Q: What does r²SCAN give for Ir-193 Mossbauer data on SrIrPtAl2 (P4/nmm)?
A: The Ir Mössbauer isomer shift with respect to iridium metal is 0.39 mm/s.

Q: What does r²SCAN give for Ir-193 Mossbauer data on BiInIrO6 (P-31c)?
A: The Ir Mössbauer isomer shift with respect to iridium metal is 0.71 mm/s.

Q: What does r²SCAN give for Ir-193 Mossbauer data on Ir2TiSn (I4/mmm)?
A: The Ir Mössbauer isomer shift with respect to iridium metal is -0.37 mm/s.

Task: estimate the r²SCAN result for the 193Ir Mössbauer spectrum of SrIr3Si7 (R-3c).
Answer: Ir Mössbauer isomer shift with respect to iridium metal 0.38 mm/s

Task: estimate the r²SCAN result for Ir-193 Mossbauer data on Co2Ir (Immm).
Answer: Ir Mössbauer isomer shift with respect to iridium metal 0.64 mm/s

Q: What does r²SCAN give for Ir-193 Mossbauer data on BaIrZnAl2 (P4/mmm)?
A: The Ir Mössbauer isomer shift with respect to iridium metal is 0.67 mm/s.

Q: What does r²SCAN give for Ir-193 Mossbauer data on Ti2Ir2Au (P4/mbm)?
A: The Ir Mössbauer isomer shift with respect to iridium metal is 1.53 mm/s.

Task: estimate the r²SCAN result for Ir-193 Mossbauer data on Ca2IrSn8 (P4/mmm).
Answer: Ir Mössbauer isomer shift with respect to iridium metal -0.89 mm/s